First-principles data

r²SCAN run on CuV2O6 [C2/c] finished: energy above hull = 7 meV/atom, cohesive energy = 5.48 eV/atom, density = 3.70 g/cm³
r²SCAN+rVV10 run on orthorhombic NpCmPo6 [Amm2, #38] (remark: One compound that might be among its lowest competing phases, NpPo5 (structure by analogy, space group Pna2_1, with 24 atoms in its primitive cell), went uncalculated, so the energy above the hull may be too low) finished: energy above hull = 0.0 meV/atom
r²SCAN+rVV10 run on triclinic TlPdH2F8 [P-1, #2] finished: energy above hull = 68 meV/atom, cohesive energy = 3.23 eV/atom, density = 5.76 g/cm³, formation energy with spin-orbit coupling = -1.671 eV/atom
r²SCAN run on neodymium gallium garnet (Nd3Ga5O12) (remark: 4f levels left out) finished: energy above hull = 0.0 meV/atom, density = 6.57 g/cm³; vs experimental value: density 6.614 g/cm³ (garnet, cubic, 293 K, X-ray)
r²SCAN+rVV10 run on orthorhombic Cs2BaCaBr6 [Pmmn, #59] finished: energy above hull = 66 meV/atom, cohesive energy = 3.73 eV/atom, density = 3.65 g/cm³
r²SCAN run on orthorhombic Rb2ZnSi2O6 [C222_1, #20] finished: energy above hull = 0.0 meV/atom, cohesive energy = 5.24 eV/atom, density = 3.89 g/cm³
r²SCAN run on BaCa2PtO5 [Immm] finished: energy above hull = 33 meV/atom, cohesive energy = 5.26 eV/atom, density = 6.46 g/cm³, formation energy with spin-orbit coupling = -2.375 eV/atom
r²SCAN+U run on serrabrancaite (MnPO4·H2O) finished: energy above hull = 0.0 meV/atom, density = 3.13 g/cm³